DFT results

monoclinic Fe1 Li1 O4 Ti1 [Cm]
functional: r²SCAN+U
cell volume V: 589.1 Å³
number of atoms in the cell: 56

Pb2Si5Ge3O18 [Pm]
functional: DFT-PBEsol
volume of the conventional unit cell (28 atoms): 353.9 Å³

orthorhombic Al2 In3 Sb6 Ti1 [Pmm2]
functional: DFT-PBEsol
conventional cell volume: 384.5 Å³
number of formula units Z: 1

monoclinic Co3 Ni1 Si4 [P2_1]
functional: PET-OMat-S (machine-learned potential)
unit cell volume (Z = 2): 175.4 Å³

cubic Fe1 Hf1 [Pm-3m]
functional: DFT-r2SCAN
unit cell volume (Z = 1): 30.74 Å³

wurtzite CdTe [P63mc]
functional: DFT-PBEsol
unit cell volume: 137.5 Å³
number of atoms in the cell: 4
volume per atom: 34.38 Å³

orthorhombic O6 Pb2 Sn1 Ti1 [Pmm2]
functional: MACE-MPA-0 (machine-learned potential)
conventional cell volume: 137.3 Å³
number of atoms in the cell: 10

triclinic Br3 Cl2 I1 Y2 [P1]
functional: rVV10
unit cell volume (8 atoms): 280.4 Å³
volume per atom: 35.04 Å³